First-principles data

Calculations on CrAl in Fd-3m (+3% biaxial strain in the (110) plane, other dimensions held) with HISS yield a calculated band gap of 0.19 eV.